DFT results

| Crystal | Space group | System | Functional | Remark | Result |
|---|---|---|---|---|---|
| triclinic C30H44P2PtS2 | P-1 | - | r2SCAN+rVV10 | - | average net Bader charge per Pt atom 0.19 e; average net Bader charge per P atom 1.92 e; average net Bader charge per S atom 0.08 e |
| monoclinic zinc diacetate dihydrate (C4H10O6Zn) | C2/c | - | r2SCAN+rVV10 | - | distance to the convex hull 71 meV/atom; cohesive energy (E_coh) 4.32 eV per atom; crystallographic density Dx 1.90 g/cm3 |
| orthorhombic La2CuGaSe5 | Cmc2_1 | Ga-on-Cu antisite | r2SCAN+rVV10 with HSE06 band edges | further charges may be stable | no-phonon line energy for hole trapping by the defect in charge state +1 0.96 eV; relaxation energy E_rel (hole capture, initial charge +1) 0.30 eV; ⟨ħω⟩ (h⁺ capture, initial q = +1) 18 meV; HR factor S, lower limit (h⁺ capture, charge state +1) 16.5; classical activation energy for non-radiative capture of a hole by the defect with charge +1 0.36 eV; peak emission energy Eem for hole capture at charge +1 (if radiative) 0.66 eV |
| orthorhombic sodium aluminum dioxide (NaAlO2) | Pna2_1 | - | r2SCAN+rVV10 | - | G 46 GPa; elastic modulus (E) 117 GPa |
| hexagonal Ba3La | P-6m2 | - | HISS | without LO-TO splitting | highest phonon wavenumber at q = 0 (without LO–TO splitting) 87 1/cm |
| AlGaSb2(001)–Sb interface | - | - | r2SCAN with HSE06 band edges | this method failed a lab check: a barrier's change between two contacts on one III–V crystal; this method failed a lab check: a barrier's change between two nitrides or other such compounds on Si or Ge | barrier height ΦBn 0.455 eV; barrier height ΦBp 0.392 eV |
| triclinic AgTi4(PO4)6 | P-1 | - | r2SCAN meta-GGA | - | O 2p electron count per atom (filled states) 5.0; oxygen 2p band centre (filled states only, valence band top at zero) -3.00 eV |
| NiSeO4 | Cmcm | - | Boltzmann equation in r2SCAN+U | without scattering by spins | ratio of maximum to minimum directional lattice thermal conductivity at 300 K from the Boltzmann transport equation with r2SCAN+U 1.43; κ_lat along the lowest-conductivity axis (T = 300 K, BTE, r²SCAN+U) 9.27 W/mK; orientation-averaged phonon thermal conductivity at T = 300 K from r²SCAN+U Boltzmann transport calculations 10.86 W/mK; mean phonon thermal conductivity κph at 300 K and 50 nm grain size calculated using r2SCAN with a Hubbard U correction 5.9 W/mK |
| orthorhombic NdCoGe2 | Cmcm | - | r2SCAN meta-GGA | - | total magnetization excluding 4f moments 0.00 μB per formula unit |
| rhombohedral HfTaV2O6 | R3 | - | DFT (PBEsol) | - | DOS within ~0.2 eV of EF 0.374 states/eV per atom; spin polarization P close to the Fermi level 75.98 %; maximum spin magnetic moment on a single atom 2.023 μB |
| M'-type yttrium orthotantalate | - | F-on-O substitution, Wyckoff site 4g, x = 0.25, y = 0.08, z = 0.6 | r2SCAN with HSE06 band edges | further charges may be stable | no. of unpaired electrons for defect charge +1 0.00; no. of unpaired electrons for defect charge 0 1 |
| monoclinic La2AsH3 | C2/m | - | r2SCAN shifted to the HSE06 gap | - | theoretical optical absorption onset relative to Eg 0.31 eV; direct optical absorption onset E_onset at 10 μm⁻¹ 1.98 eV; absorption coefficient at 589 nm from direct transitions 14 per μm; ideal solar cell efficiency η (thickness L = 0.5 μm, direct absorption) 21.7 % |